DFT results

crystal, symmetry, case, theory, remark, result
ordered Hf0.5Zr0.5O2, Pc, "zirconium-site lanthanum (La_Zr), ordered alloy phase", r²SCAN, -, transition level above valence band (0/-1) 0.14 eV
monoclinic ZrO2, -, carbon–carbon defect pair (C_O–C_O), PBE0, a level of C_O–C_O may be missing, transition level above valence band (+4/+2) 2.76 eV; transition level above valence band (+2/+1) 3.93 eV; transition level above valence band (+1/0) 3.97 eV; transition level above valence band (0/-2) 4.48 eV; transition level above valence band (-2/-4) 4.97 eV